When the (110) BaSbO₂Cl surface in Cmcm, no. 63 (top layer Ba, then Cl, from the bulk band edges) is calculated with DFT-r2SCAN, the surface electron affinity (EA) is 0.56 eV. When Nb₂GaC(0001) [P6₃/mmc] on an InSe(0001) [P6̄m2] substrate is calculated with r²SCAN+rVV10 (remark: this method failed a lab check: work of separation), the interfacial work of separation is 2.10 J m⁻².